DFT results

[r²SCAN+U] orthorhombic FeZr(PO4)3 (Pna21): distance between the nearest phosphorus and oxygen atoms = 1.52 Å, distance between the nearest iron and oxygen atoms = 1.94 Å, distance between the nearest zirconium and oxygen atoms = 2.03 Å